Simulation summary

1. Nb11 Pt5 in #121: r2SCAN unit-cell volume 546.6 Å³, number of atoms in the cell 32, volume per atom 17.08 Å³
2. B1 Re3 Si2 Ti3 in #189: r2SCAN conventional cell volume (Z = 1) 120.4 Å³
3. Se2 W1 in #194: r2SCAN+D4 volume of the conventional unit cell 261.0 Å³, number of formula units Z 4, volume per atom 21.75 Å³
4. Ca1 F6 Th1 in #51: r2SCAN volume of the conventional unit cell (Z = 2) 201.1 Å³
5. C4 Hf1 Nb3 in #65: r2SCAN unit cell volume 184.3 Å³, number of atoms in the cell 16, volume per atom 11.52 Å³
6. As1 Cd1 Sb1 Sn1 in #9: optPBE-vdW cell volume V (16 atoms) 529.9 Å³, volume per atom 33.12 Å³
7. In10 Rb3 in #139: r2SCAN+rVV10 volume of the conventional unit cell 858.5 Å³, number of atoms in the cell 26
8. CsCl-type HfRu: PBE0 unit-cell volume 33.74 Å³, number of formula units Z 1
9. SnGe3Si6 in Imm2: PBEsol cell volume V 440.2 Å³, number of formula units Z 2
10. orthorhombic BaI2 in Pnma: MACE-MPA-0+D3(BJ) (machine-learned potential) volume of the unit cell 499.3 Å³, number of formula units Z 4, volume per atom 41.61 Å³
11. As1 Bi2 Sb1 in #6: PET-OMAD-S (machine-learned potential) unit cell volume 120.6 Å³, number of formula units Z 1
12. HfSe2 in Pa-3: PBE+D3(BJ) unit cell volume (Z = 4) 280.3 Å³